{"compound": "CdZn15Al16O16N16", "space_group": "Cm, no. 8", "method": "r2SCANh", "unit-cell volume [Å³]": 1416, "number of formula units Z": 2}
{"compound": "BiSeI", "space_group": "Pnma, no. 62", "method": "GGA-PBE", "unit-cell volume [Å³]": 405.3, "number of atoms in the cell": 12, "volume per atom [Å³]": 33.77}
{"compound": "SrPdIn", "space_group": "Pnma, no. 62", "method": "r²SCAN", "unit-cell volume [Å³]": 298.5, "number of formula units Z": 4}
{"compound": "Cd2HgZnS4", "space_group": "R3m, no. 160", "method": "r²SCAN", "unit-cell volume (hexagonal axes) [Å³]": 578.8, "number of formula units Z": 3}
{"compound": "NaSrSn2O6", "space_group": "Cmmm", "method": "r²SCAN", "unit-cell volume (20 atoms) [Å³]": 262.8, "volume per atom [Å³]": 13.14}
{"compound": "TaW", "space_group": "Cmme, no. 67", "method": "MS-PBEl", "unit-cell volume [Å³]": 132.9, "number of formula units Z": 4}
{"compound": "AgVF7", "space_group": "C2/m, no. 12", "method": "r2SCAN+U", "unit-cell volume (36 atoms) [Å³]": 537.1, "volume per atom [Å³]": 14.92}
{"compound": "In3As2P", "space_group": "Cm, no. 8", "method": "GGA-PBE", "unit-cell volume [Å³]": 342.5, "number of atoms in the cell": 12, "volume per atom [Å³]": 28.54}
{"compound": "NaAu3GeTe4", "space_group": "P-43m, no. 215", "method": "rMS-RPBEl", "unit-cell volume (9 atoms) [Å³]": 282.5}
{"compound": "CaAgSb", "space_group": "Pnma, no. 62", "method": "optB88-vdW", "unit-cell volume (12 atoms) [Å³]": 300.4}
{"compound": "α-quartz SiO2", "method": "Vashishta (force field)", "unit-cell volume [Å³]": 113.2, "number of atoms in the cell": 9}
{"compound": "BaGaGeH", "space_group": "P3m1, no. 156", "method": "r²SCAN", "unit-cell volume (4 atoms) [Å³]": 85.83, "volume per atom [Å³]": 21.46}